DFT results

- trigonal TlSnGaF6 (#143): LDA unit cell volume (9 atoms) 127.4 Å³
- triclinic Ag15CuNbP15N32 (#1): r2SCANh unit-cell volume 712.3 Å³, number of atoms in the cell 64, volume per atom 11.13 Å³
- alpha-WP2: PBEsol conventional cell volume (Z = 4) 173.0 Å³
- tetragonal LaPtAl2Si (#107): r2SCAN unit cell volume (Z = 2) 195.0 Å³, volume per atom 19.50 Å³
- Y3Sc3RhSi2 (P-62m): PBEsol volume of the unit cell (9 atoms) 195.7 Å³, volume per atom 21.75 Å³
- hexagonal Hf3Co3Ge2Si (#174): MACE-MPA-0 (machine-learned potential) unit-cell volume (9 atoms) 135.3 Å³
- monoclinic ordered ReS0.75Se0.75Te0.5 (#6): PBE+D3(BJ) volume of the unit cell (12 atoms) 238.3 Å³
- tetragonal Cs2RbYH5F (#107): r2SCAN unit cell volume (20 atoms) 468.4 Å³